Sr2Cu4AuGe3 (P-4m2); r²SCAN; permittivity at 633 nm (ε1) -7.9; permittivity at 633 nm (ε2) 11
Ba6Ag5Au (Cmmm, #65); r²SCAN; permittivity at 633 nm (ε1) 3.1; permittivity at 633 nm (ε2) 5.0
VCrFeSi (F-43m); r²SCAN; permittivity at 633 nm (ε1) 30; permittivity at 633 nm (ε2) 28
La2Ni4PtSb3 (P-4m2, #115); r²SCAN; permittivity at 633 nm (ε1) -0.20; permittivity at 633 nm (ε2) 15
WNi2 (Immm, #71); r²SCAN; permittivity at 633 nm (ε1) 6.0; permittivity at 633 nm (ε2) 31
Ir2CuSi (Fm-3m, #225); r²SCAN; permittivity at 633 nm (ε1) 1.2; permittivity at 633 nm (ε2) 18
MgNi6Zn5 (Immm, #71); r²SCAN; permittivity at 633 nm (ε1) -8.2; permittivity at 633 nm (ε2) 14
ScCuZn3 (P21/m); r²SCAN; permittivity at 633 nm (ε1) -6.3; permittivity at 633 nm (ε2) 18